DFT results

crystal, symmetry, functional, result
CaF2 (calcium fluoride), No. 225, LDA, unit cell volume 151.1 Å³; number of formula units Z 4; volume per atom 12.59 Å³
SnSi2 (tin silicide), No. 156, LDA, volume of the conventional unit cell 289.1 Å³; number of atoms in the cell 12
Mo15Se19, P63/m, r2SCAN, volume of the conventional unit cell (Z = 2) 1583 Å³
V2Si2O7, No. 12, r2SCAN, cell volume V (22 atoms) 236.9 Å³; volume per atom 10.77 Å³
ordered In0.75Al0.25As0.75P0.25, No. 160, HSE06, volume of the unit cell (hexagonal axes) 631.7 Å³; number of atoms in the cell 24
Li2RhIn intermetallic, No. 216, LDA, unit cell volume (Z = 4) 231.8 Å³
NdAlGe (neodymium aluminum germanide), No. 109, AM05, unit-cell volume 259.3 Å³; number of atoms in the cell 12; volume per atom 21.61 Å³
CdI2-type TiTe2, -, r2SCAN+rVV10, volume of the unit cell (3 atoms) 81.96 Å³